First-principles data

| Compound | Space group | Method | Result |
|---|---|---|---|
| NaTlAs | No. 12 | PBEsol | unit cell volume 307.5 Å³; number of atoms in the cell 12 |
| lithium monoboride (LiB) | No. 194 | PET-OMat-S (machine-learned potential) | unit cell volume 43.47 Å³; number of atoms in the cell 4 |
| Lu3H3I2ClBr3 | Cm | rVV10 | unit cell volume 546.5 Å³; number of formula units Z 2 |
| CsCl-type LiPd | - | r²SCAN | unit cell volume (Z = 1) 25.92 Å³; volume per atom 12.96 Å³ |
| Zr2Ag | No. 139 | PBEsol | unit cell volume (6 atoms) 123.0 Å³; volume per atom 20.50 Å³ |
| RbAuPaSe3 | Cmcm | r2SCAN+rVV10 | unit cell volume 681.8 Å³; number of atoms in the cell 24; volume per atom 28.41 Å³ |
| Ta2NbRh | No. 123 | r²SCAN | unit cell volume (Z = 1) 67.56 Å³ |
| CaCuO2 | Cmcm | r²SCAN | unit cell volume 199.4 Å³; number of formula units Z 4 |
| CuLaO2 | C2/m | PBEsol | unit cell volume 141.5 Å³; number of formula units Z 2 |
| GaBAsSb | No. 160 | PET-MAD-S 1.6 (machine-learned potential) | unit cell volume (hexagonal axes, Z = 3) 244.2 Å³; volume per atom 20.35 Å³ |
| Ga2Al2AsSb3 | No. 6 | PBEsol | unit cell volume (8 atoms) 218.6 Å³ |
| chalcopyrite zinc silicon diarsenide | - | PBEsol | unit cell volume 349.0 Å³; number of atoms in the cell 16 |
| Ti2TeSe | No. 187 | SevenNet-l3i5 (machine-learned potential) | unit cell volume 77.16 Å³; number of formula units Z 1 |
| lanthanum triiodide (LaI3) | No. 148 | vdW-DF-cx | unit cell volume (hexagonal axes) 1110 Å³; number of atoms in the cell 24 |
| Ti5Se4S2Cl8 | P3 | r2SCAN+rVV10 | unit cell volume (Z = 1) 496.5 Å³ |
| RuPd3Si3Ge | No. 6 | optPBE-vdW | unit cell volume 121.9 Å³; number of formula units Z 1; volume per atom 15.24 Å³ |
| Sn3Ge2Te10 | No. 164 | LDA | unit cell volume 435.8 Å³; number of formula units Z 1 |
| C27H22N2O | P-1 | rVV10 | unit cell volume (Z = 2) 922.2 Å³ |
| WS3 | P4/ncc | PBE+D3(BJ) | unit cell volume 374.6 Å³; number of atoms in the cell 16; volume per atom 23.41 Å³ |
| Ni2AlAs | No. 31 | MACE-MPA-0 (machine-learned potential) | unit cell volume (Z = 2) 108.3 Å³; volume per atom 13.53 Å³ |
| zirconium silicon selenide (ZrSiSe) | No. 129 | r2SCAN+rVV10 | unit cell volume 111.2 Å³; number of formula units Z 2 |
| WC-type zirconium monosulfide | - | MACE-MPA-0 (machine-learned potential) | unit cell volume 35.43 Å³; number of atoms in the cell 2 |
| Co2PS3 | No. 4 | r²SCAN | unit cell volume (12 atoms) 163.0 Å³; volume per atom 13.58 Å³ |
| thallium(I) chlorate (TlClO3) | No. 160 | HSE06 | unit cell volume (hexagonal axes, Z = 3) 288.4 Å³; volume per atom 19.23 Å³ |
| Mg2BiN | No. 166 | r²SCAN | unit cell volume (hexagonal axes) 211.0 Å³; number of formula units Z 3 |
| YCo2SnC | No. 63 | r²SCAN | unit cell volume 304.8 Å³; number of atoms in the cell 20 |
| Ti2Nb2Cu3 | No. 191 | PBEsol | unit cell volume (Z = 1) 102.4 Å³; volume per atom 14.63 Å³ |
| Ba4Pt | No. 221 | SG4 | unit cell volume (5 atoms) 244.0 Å³ |
| chalcopyrite cadmium germanium diarsenide | - | vdW-DF-C09 | unit cell volume (Z = 4) 411.7 Å³ |
| LiEuO2 | No. 62 | CHGNet 0.3.0 (machine-learned potential) | unit cell volume (16 atoms) 216.5 Å³ |
| 2H-tungsten(IV) selenide | - | optB88-vdW | unit cell volume (6 atoms) 127.9 Å³ |
| W2MoCrN4 | No. 187 | r²SCAN | unit cell volume 76.49 Å³; number of formula units Z 1; volume per atom 9.562 Å³ |